[r2SCAN] CsCl-type TaRu: N(EF) with SOC = 1.02 per eV per atom, binding energy per atom relative to free atoms (SOC included) = 7.15 eV/atom
[r2SCAN] BaGa2O4 in Cc: vibrational free energy at 50 K = 62 meV atom⁻¹, vibrational free energy at 100 K = 59 meV atom⁻¹, vibrational free energy at 200 K = 47 meV atom⁻¹, vibrational free energy at 298 K = 27 meV atom⁻¹, vibrational free energy at 600 K = -70 meV atom⁻¹, vibrational free energy at 1000 K = -255 meV atom⁻¹